DD-RSH-CAM gives tetragonal Na₂H₄InO₄F [P4/nmm] a calculated energy gap of 8.40 eV.
HSE06 hybrid DFT predicts that BeWN2 [R3m] has a calculated energy gap of 1.88 eV.